Simulation summary

Within GGA-PBEsol, rhombohedral Al1 Lu3 O6 (R-3, #148) is found to have a modulus of rigidity of 77 GPa and a Young's modulus of elasticity of 200 GPa.
Measurements on Fe0.8Ni0.2 (alloy, ε (hcp), P63/mmc) find a bulk modulus of 171.8 GPa (high-pressure phase, extrapolated to zero pressure, diamond-anvil XRD). orthorhombic Fe4 Ni1 (Fmmm, #69) was studied in r²SCAN, where its modulus of rigidity equals 54.7 GPa, its Young's modulus of elasticity equals 149 GPa, its Poisson's ratio (μ) equals 0.36, its theoretical density equals 8.13 g/cm3, its bulk modulus of elasticity equals 180 GPa and its universal anisotropy index (5G_V/GR + KV/KR − 6) equals 5.5.